Calculated properties

Mg2Hg2Zn3CuS8 (Pm, no. 6); GGA-PBEsol; unit cell volume (16 atoms): 338.1 Å³; volume per atom: 21.13 Å³
NaAg5 (P6/mmm, no. 191); r²SCAN; unit cell volume (6 atoms): 123.4 Å³
SrScAgTe3 (Cmcm, no. 63); GGA-PBEsol; unit cell volume (24 atoms): 670.2 Å³
TaPt6Si4 (P-6m2); optB88-vdW; unit cell volume: 171.2 Å³; number of formula units Z: 1
VMoN2 (Imm2, no. 44); PET-OMat-S (machine-learned potential); unit cell volume: 75.23 Å³; number of atoms in the cell: 8
Fe3Rh2Ge (Fd-3m); GGA-PBE; unit cell volume: 1381 Å³; number of atoms in the cell: 96
Na3InF6 (R-3, no. 148); r²SCAN; unit cell volume (hexagonal axes): 421.2 Å³; number of formula units Z: 3
Ti2IrSi2 (Immm, no. 71); AM05; unit cell volume (10 atoms): 145.1 Å³